First-principles data

crystal & space group & theory & result \\
\hline
Sc2FeIn & P4/mmm & DFT-r2SCAN & energy above hull 83 meV/atom; cohesive energy 4.08 eV/atom; states at Fermi level 0.64 per eV per atom; unenhanced Sommerfeld coefficient 6.04 mJ/(mol K²); density 5.56 g/cm³ \\
ZrNi6Al & No. 123 & DFT-r2SCAN & energy above hull 10 meV/atom; cohesive energy 5.07 eV/atom; states at Fermi level 0.51 per eV per atom; unenhanced Sommerfeld coefficient 9.68 mJ/(mol K²); density 8.23 g/cm³ \\
Y2Au7Al12 & No. 147 & DFT-r2SCAN & energy above hull 62 meV/atom; cohesive energy 4.14 eV/atom; states at Fermi level 0.30 per eV per atom; unenhanced Sommerfeld coefficient 14.7 mJ/(mol K²); density 8.19 g/cm³; formation energy with spin-orbit coupling -0.594 eV/atom \\
Mn8N & I4/mmm & DFT-r2SCAN & energy above hull 14 meV/atom; cohesive energy 3.56 eV/atom; states at Fermi level 0.61 per eV per atom; unenhanced Sommerfeld coefficient 12.96 mJ/(mol K²); density 6.15 g/cm³ \\
Sr5Ir2Ga5 & C2/m & DFT-r2SCAN & energy above hull 109 meV/atom; cohesive energy 3.57 eV/atom; states at Fermi level 0.70 per eV per atom; unenhanced Sommerfeld coefficient 19.9 mJ/(mol K²); density 5.86 g/cm³; formation energy with spin-orbit coupling -0.443 eV/atom \\
RuAl6 & No. 63 & DFT-r2SCAN & energy above hull 0.0 meV/atom; cohesive energy 4.32 eV/atom; states at Fermi level 0.26 per eV per atom; unenhanced Sommerfeld coefficient 4.34 mJ/(mol K²); density 4.02 g/cm³ \\
Sc2Mo4Ga3C3 & No. 15 & DFT-r2SCAN & energy above hull 0.0 meV/atom; cohesive energy 5.62 eV/atom; states at Fermi level 0.46 per eV per atom; unenhanced Sommerfeld coefficient 13.0 mJ/(mol K²); density 7.09 g/cm³ \\
MoSi & No. 62 & DFT-r2SCAN & energy above hull 86 meV/atom; cohesive energy 5.49 eV/atom; states at Fermi level 0.11 per eV per atom; unenhanced Sommerfeld coefficient 0.50 mJ/(mol K²); density 7.36 g/cm³ \\